Computed values

Formula	Symmetry	Case	Functional	Mean transverse strain [%]
Ti2RuZn	P4/mmm	uniaxial strain ε = +2% along [001]	DFT-r2SCAN	-0.604